Calculated properties

Task: estimate the vdW-DF2 result for the neutral V_La defect (next to 3 P and 3 Te) in La₈P₃NTe₄ (space group R3̄m) (32 atoms per supercell, pure elements as reference) (remark: doubtful: it includes the strain energy of another functional's geometry).
Answer: defect formation energy 2.6 eV

Task: estimate the r2SCAN result for the neutral V_Hf defect (site 3 of 3) in ZrHf₃C₂N₂ (space group R3m) (32 atoms per supercell, pure elements as reference).
Answer: defect formation energy 5.4 eV

Q: What does MACE-MPA-0 (machine-learned potential) give for the neutral V_Ag defect (site 2 of 2) in CuAg₃Pd₁₂ (space group P4/mmm) (32 atoms per supercell, pure elements as reference)?
A: The defect formation energy is 1.4 eV.

Q: What does HSE06+D3(BJ) give for the neutral Cd_Mg defect in SnCd₂MgO₄ (space group Amm2) (32 atoms per supercell, pure elements as reference) (remark: doubtful: it includes the strain energy of another functional's geometry)?
A: The defect formation energy is 3.4 eV.

Task: estimate the HSE06 result for the neutral Caᵢ defect in SnCuCa (space group P31m) (27 atoms per supercell, pure elements as reference) (remark: doubtful: it includes the strain energy of another functional's geometry).
Answer: defect formation energy 2.7 eV

Task: estimate the BEEF-vdW result for the neutral Niᵢ defect in CuNiTe (space group F4̄3m) (24 atoms per supercell, pure elements as reference) (remark: doubtful: it includes the strain energy of another functional's geometry).
Answer: defect formation energy 0.7 eV

Q: What does r²SCAN+rVV10 give for the neutral V_Zn defect in Bi₂ZnBa (space group I4/mmm) (Zn-rich growth conditions)?
A: The defect formation energy is 0.5 eV.

Q: What does HSE06 give for the neutral Ga_As defect (site 3 of 3) in Al₂Ga₄As₃Sb₃ (space group P3m1) (36 atoms per supercell, pure elements as reference) (remark: doubtful: it includes the strain energy of another functional's geometry)?
A: The defect formation energy is 3.1 eV.

Q: What does r²SCAN+D3(BJ)-ATM give for the neutral Cs_Rb defect (site 1 of 3) in Sn₂Cd₂Rb₃Cs (space group Pm) (32 atoms per supercell, pure elements as reference)?
A: The defect formation energy is 0.0 eV.

Q: What does HSE06 give for a neutral Cu vacancy (site 3 of 5) in SrMgCu10 (space group Pmmm) (24-atom cell, from the pure elements) (remark: doubtful: it includes the strain energy of another functional's geometry)?
A: The defect formation energy is 0.7 eV.

Task: estimate the MACE-MPA-0 (machine-learned potential) result for the neutral Si_Pt defect (4-fold site) in Pt₃MnY₂Si₄ (space group P4̄m2) (30 atoms per supercell, pure elements as reference).
Answer: defect formation energy 2.2 eV

Task: estimate the PBEsol result for the neutral V_Pd defect (site 4 of 5) in Pd₁₀CaBa (space group Pmmm) (24 atoms per supercell, pure elements as reference).
Answer: defect formation energy 1.0 eV